Calculated properties

* cubic PtBaGe (P213, cubic): PET-OMAD-S (machine-learned potential) cell volume 305.9 Å³, number of atoms in the cell 12
* eta-Sn4Au (Ccce, orthorhombic): r²SCAN+SOC cell volume 508.2 Å³, number of formula units Z 4
* monoclinic SnGeSi (C2/m, monoclinic): DFT (LDA) cell volume (Z = 4) 291.3 Å³
* rhombohedral HfSeH2 (R3m, rhombohedral): DFT-r2SCAN cell volume (hexagonal axes, 12 atoms) 143.6 Å³, volume per atom 11.96 Å³
* monoclinic ScLiNaSbS4 (P2/m, monoclinic): BLYP cell volume (8 atoms) 175.8 Å³, volume per atom 21.97 Å³
* orthorhombic Co3B (Cmcm, orthorhombic): DFT-r2SCAN cell volume (Z = 4) 146.9 Å³
* trigonal SnMgN2 (P3m1, trigonal): DFT-PBE cell volume 57.87 Å³, number of formula units Z 1
* ZrTiSe4 (C2/m): HSE06+D3(BJ) cell volume 264.7 Å³, number of atoms in the cell 12
* orthorhombic NbFeO4 (Cmmm, orthorhombic): DFT (LDA) (remark: not the ground state) cell volume 128.5 Å³, number of atoms in the cell 12
* CoPdO2 delafossite: DFT (LDA) cell volume (hexagonal axes, 12 atoms) 117.7 Å³
* tetragonal WSO2 (P4/mmm, tetragonal): DFT-PBEsol cell volume (Z = 1) 67.85 Å³, volume per atom 16.96 Å³
* orthorhombic B3Al4As6Bi (Imm2, orthorhombic): DFT-PBEsol cell volume (Z = 2) 549.2 Å³, volume per atom 19.62 Å³
* tetragonal EuLaBa10 (I4/mmm, tetragonal): DFT-r2SCAN cell volume (24 atoms) 1457 Å³
* tetragonal NbInO4 (P-4m2, tetragonal): MACE-MPA-0 (machine-learned potential) cell volume 69.95 Å³, number of atoms in the cell 6
* orthorhombic Sn5Zn (Cmmm, orthorhombic): AM05 cell volume 294.5 Å³, number of formula units Z 2
* TiOF (P42/m): DFT-r2SCAN cell volume 136.8 Å³, number of atoms in the cell 12
* monoclinic Pd6RuNb2 (C2/m, monoclinic): DFT-r2SCAN cell volume (Z = 2) 274.0 Å³
* rhombohedral Os2LiRb2O6 (R-3, rhombohedral): DFT-PBE cell volume (hexagonal axes, Z = 3) 499.8 Å³, volume per atom 15.15 Å³
* BaPbIrO4 (I4mm): MACE-MPA-0 (machine-learned potential) cell volume (Z = 2) 214.9 Å³
* orthorhombic La5Si2Sb2 (Cmce, orthorhombic): r²SCAN+rVV10 cell volume 1088 Å³, number of formula units Z 4, volume per atom 30.22 Å³
* rhombohedral Al2O3 (R-3, rhombohedral): PBE+D3(BJ) cell volume (hexagonal axes, Z = 6) 270.6 Å³
* orthorhombic Gd3CaSe4 (Cmmm, orthorhombic): DFT-r2SCAN (remark: not the ground state) cell volume 398.7 Å³, number of formula units Z 2
* Cu2CoGeS4 (I-42m): DFT-PBE cell volume (16 atoms) 294.4 Å³
* hexagonal NiTi2As2 (P63/mmc, hexagonal): DFT-r2SCAN cell volume (Z = 2) 153.2 Å³, volume per atom 15.32 Å³
* tetragonal Ta8BP3 (P422, tetragonal): DFT-PBEsol cell volume 177.4 Å³, number of formula units Z 1
* tetragonal Cu2NiTi (P4/nmm, tetragonal): DFT-PBEsol cell volume (Z = 2) 97.91 Å³, volume per atom 12.24 Å³
* orthorhombic NbTiHfCo6Si6 (Fmm2, orthorhombic): DFT-PBEsol cell volume 758.5 Å³, number of formula units Z 4
* trigonal La2O2Se (P-3m1, trigonal): r²SCAN+rVV10 cell volume (5 atoms) 102.9 Å³
* rhombohedral LiSbOSe (R3m, rhombohedral): SevenNet-0 (machine-learned potential) cell volume (hexagonal axes, 12 atoms) 209.1 Å³
* trigonal AlIr3 (P-3m1, trigonal): SevenNet-0 (machine-learned potential) cell volume (4 atoms) 57.53 Å³, volume per atom 14.38 Å³
* hexagonal Pb5AuCs3 (P63/mmc, hexagonal): DFT-r2SCAN cell volume (Z = 2) 936.5 Å³
* cubic Mg3SrO4 (Pm-3m, cubic): PET-OMAD-S+D3(BJ) (machine-learned potential) cell volume 92.35 Å³, number of atoms in the cell 8